DFT results

CsCl-type PtZr was studied in PET-OMat-S (machine-learned potential), where its unit cell volume equals 37.77 Å³ and its number of formula units Z equals 1.

Within PBE, hexagonal Cu3 Fe3 Sn2 in P6̄m2, No. 187 is found to have a unit cell volume of 114.4 Å³ and a number of atoms in the cell of 8.

cubic Mn3 Pb1 in Fm3̄m, No. 225 was studied in PBEsol (remark: not the ground state), where its unit cell volume (16 atoms) equals 230.6 Å³ and its volume per atom equals 14.41 Å³.

hexagonal N1 W1 in P6₃mc, No. 186 was studied in SevenNet-0 (machine-learned potential), where its cell volume V (Z = 2) equals 47.78 Å³.

Within r2SCAN, Mn4Fe2PtNi3 in P4mm (remark: doubtful: it relaxed to a cell whose proportions differ from the given one's by over 8%) is found to have a cell volume (10 atoms) of 129.3 Å³ and a volume per atom of 12.93 Å³.

tetragonal O6 Sc1 Sn2 Ta1 in P4/mmm, No. 123 was studied in MS2, where its volume of the conventional unit cell (10 atoms) equals 132.1 Å³ and its volume per atom equals 13.21 Å³.

Within PET-MAD-S 1.6 (machine-learned potential), tetragonal Cu1 F4 La1 in P4/mmm, No. 123 is found to have a volume of the unit cell (Z = 1) of 85.98 Å³.

orthorhombic Ga1 Hf1 Pd2 in Pmmn, No. 59 was studied in r2SCAN, where its conventional cell volume (Z = 2) equals 128.5 Å³.

Nb4Ta4SiGe3 in Amm2 was studied in r2SCAN, where its conventional cell volume equals 410.9 Å³ and its number of formula units Z equals 2.

Within r2SCAN+rVV10, Sr6Cd2As2Te5 in R-3m is found to have a unit cell volume (hexagonal axes) of 1483 Å³, a number of atoms in the cell of 45 and a volume per atom of 32.96 Å³.

Within r2SCAN, monoclinic Cu4 Li2 S3 in C2/m, No. 12 is found to have a unit-cell volume of 551.5 Å³ and a number of atoms in the cell of 36.

Within PBEsol, orthorhombic Ga2 Ge1 In2 Se6 Sn1 in Amm2, No. 38 is found to have a cell volume V of 553.2 Å³ and a number of formula units Z of 2.

orthorhombic Gd2 Se5 Sn1 in Pbam, No. 55 was studied in r2SCAN, where its unit cell volume equals 391.7 Å³, its number of atoms in the cell equals 16 and its volume per atom equals 24.48 Å³.

Within r2SCAN, tetragonal Fe2 H4 Zr1 in I4₁/a, No. 88 is found to have a volume of the conventional unit cell of 222.9 Å³ and a number of atoms in the cell of 28.

Within r2SCAN, greenockite (CdS) is found to have a cell volume (4 atoms) of 102.1 Å³.

Be3ZnS3Se in R3m was studied in PET-OMat-S (machine-learned potential), where its conventional cell volume (hexagonal axes) equals 398.2 Å³, its number of formula units Z equals 3 and its volume per atom equals 16.59 Å³.

tetragonal B1 Nb1 V1 in I4/mmm, No. 139 was studied in rVV10+SOC, where its cell volume equals 147.4 Å³ and its number of atoms in the cell equals 12.

hexagonal Ti3 Y1 in P6₃/mmc, No. 194 was studied in HISS, where its volume of the conventional unit cell equals 164.9 Å³, its number of atoms in the cell equals 8 and its volume per atom equals 20.61 Å³.

rhombohedral Al6 Si5 in R3̄c, No. 167 was studied in PBEsol, where its unit cell volume (hexagonal axes, Z = 6) equals 1255 Å³.

Within RPBE, trigonal Cd1 Pb1 Te2 in P3m1, No. 156 is found to have a volume of the unit cell (4 atoms) of 176.0 Å³ and a volume per atom of 44.00 Å³.

orthorhombic RuB₂ was studied in vdW-DF, where its unit-cell volume equals 56.37 Å³ and its number of atoms in the cell equals 6.

TiP-type HfAs in P6₃/mmc, No. 194 was studied in r2SCAN+rVV10, where its unit cell volume (8 atoms) equals 156.6 Å³.

orthorhombic Li5 Mn1 N4 in Pmmn, No. 59 was studied in r2SCAN, where its unit-cell volume equals 195.6 Å³ and its number of atoms in the cell equals 20.

monoclinic As3 Fe2 Sb1 in Pm, No. 6 was studied in r2SCAN, where its cell volume V equals 103.1 Å³, its number of formula units Z equals 1 and its volume per atom equals 17.18 Å³.

tetragonal B2 Bi5 Ga3 in I4̄m2, No. 119 was studied in PBEsol, where its conventional cell volume equals 538.6 Å³ and its number of atoms in the cell equals 20.

Within r2SCAN, FeSbO4 in P-421m is found to have a cell volume (Z = 2) of 132.5 Å³.

Within PET-OMat-S (machine-learned potential), monoclinic Sb1 Sc1 Se1 Te2 in Cm, No. 8 is found to have a conventional cell volume of 608.7 Å³ and a number of formula units Z of 4.

tetragonal C2 N1 Nb1 Ti2 in I4mm, No. 107 was studied in PBEsol, where its volume of the unit cell equals 121.5 Å³ and its number of formula units Z equals 2.

Within PBE, orthorhombic Ga1 La1 Sr1 in Cmcm, No. 63 is found to have a volume of the conventional unit cell (Z = 4) of 442.1 Å³.

Within r2SCAN, B1 TiC is found to have a unit cell volume of 81.06 Å³ and a number of atoms in the cell of 8.

Within PET-MAD-S 1.6 (machine-learned potential), triclinic Cs2 K3 Rb1 S2 Se3 Te1 in P1, No. 1 is found to have a unit-cell volume (Z = 1) of 468.6 Å³ and a volume per atom of 39.05 Å³.

tetragonal Au2 Cu1 Sc3 in P4/mmm, No. 123 was studied in PET-OMat-S (machine-learned potential), where its conventional cell volume (6 atoms) equals 113.2 Å³ and its volume per atom equals 18.87 Å³.